indium scandium aluminum nitride (InSc$_{2}$AlN$_{4}$) [P3m1, trigonal] by MACE-MPA-0 (machine-learned potential) → unit cell volume 110.8 Å³, number of atoms in the cell 8
ytterbium chloride (YbCl$_{2}$) [Pnnm, orthorhombic] by r2SCAN+D4 → unit cell volume (Z = 2) 157.2 Å³, volume per atom 26.21 Å³
Ga$_{4}$NSbPAs [I$\bar{4}$, tetragonal] by MS-B86bl → unit cell volume 324.0 Å³, number of atoms in the cell 16
anatase (TiO$_{2}$) by PET-OMat-S+D3(BJ) (machine-learned potential) → unit cell volume (Z = 4) 137.9 Å³, volume per atom 11.49 Å³
hafnium vanadium boride (HfVB$_{4}$) [P6/mmm, hexagonal] by GGA-PBEsol → unit cell volume (6 atoms) 52.14 Å³
Mg4Se3S [Pm-3m] by optB88-vdW → unit cell volume 163.0 Å³, number of formula units Z 1
Ba2NbSnO6 [P4/mmm] by MACE-MPA-0 (machine-learned potential) → unit cell volume 147.7 Å³, number of atoms in the cell 10
AgSc$_{3}$As$_{2}$Se$_{2}$ [P$\bar{4}$m2, tetragonal] by LDA → unit cell volume (Z = 1) 210.0 Å³
TaMoW$_{2}$CN$_{3}$ [P3m1, trigonal] by SevenNet-l3i5 (machine-learned potential) → unit cell volume 84.17 Å³, number of formula units Z 1, volume per atom 10.52 Å³
UPd2Ge2 [I4/mmm] by PET-OMat-S (machine-learned potential) (remark: not the ground state) → unit cell volume 183.6 Å³, number of formula units Z 2, volume per atom 18.36 Å³
Li-Ag-Al compound LiAg$_{2}$Al [Fm$\bar{3}$m, cubic] by optB88-vdW → unit cell volume 253.1 Å³, number of formula units Z 4
Ge3S2Se [P-3m1] by GGA-PBE → unit cell volume (Z = 1) 129.1 Å³
magnesium molybdenum telluride (MgMo$_{5}$Te$_{8}$) [F$\bar{4}$3m, cubic] by B1WC → unit cell volume 1443 Å³, number of formula units Z 4, volume per atom 25.77 Å³
Mo-Ir compound MoIr [P$\bar{6}$m2, hexagonal] by GGA-PBE → unit cell volume 30.02 Å³, number of atoms in the cell 2
MnP-type IrSi by PET-OMat-S (machine-learned potential) → unit cell volume 116.2 Å³, number of atoms in the cell 8
Ta-Zn compound TaZn$_{2}$ [Fd$\bar{3}$m, cubic] by PET-OMat-S (machine-learned potential) → unit cell volume (Z = 8) 359.4 Å³